First-principles data

Ge2SbBiS5 (space group P3m1); rev-vdW-DF2; conventional cell volume (Z = 1): 205.6 Å³
ScMg2Ag (space group Fm-3m); r2SCAN; unit-cell volume (16 atoms): 316.0 Å³; volume per atom: 19.75 Å³
InGa2As2Sb (space group P3m1); r2SCAN; volume of the unit cell (6 atoms): 160.7 Å³
Ca2MnBr6 (space group C2/m); r²SCAN+rVV10; volume of the conventional unit cell: 545.9 Å³; number of formula units Z: 2
SnCO4 (space group P4/nbm); PBE; unit cell volume: 105.7 Å³; number of formula units Z: 2
SnGeO2 (space group P4mm); rVV10; cell volume V: 67.27 Å³; number of formula units Z: 1
Ag2Al2Se3S (space group C2); HSE06; conventional cell volume: 382.2 Å³; number of formula units Z: 2
Ga2AlAs2P (space group P3m1); GAM; volume of the unit cell (12 atoms): 277.7 Å³
Cs3Ca2I2Br5 (space group I4/mmm); r²SCAN+rVV10; volume of the conventional unit cell: 964.1 Å³; number of formula units Z: 2
SnSeO5 (space group C2/c); PBEsol; cell volume V: 404.0 Å³; number of formula units Z: 4; volume per atom: 14.43 Å³
Hf4ZnN2 (space group Cmcm); r²SCAN+rVV10; unit cell volume (Z = 4): 412.7 Å³; volume per atom: 14.74 Å³
BaPt2B2C (space group I4/mmm); LDA; unit cell volume (Z = 2): 164.8 Å³; volume per atom: 13.74 Å³
Nb4N5 (space group I4/m); r2SCAN; unit cell volume: 202.5 Å³; number of atoms in the cell: 18
Ag16Hg7Ge8NbS32 (space group P1); r2SCAN; volume of the unit cell: 1484 Å³; number of formula units Z: 1
CaPd2SiP (space group I4mm); PBEsol; volume of the unit cell (10 atoms): 165.9 Å³
NiPdSi2 (space group Pmc21); r2SCAN; cell volume V (Z = 2): 106.6 Å³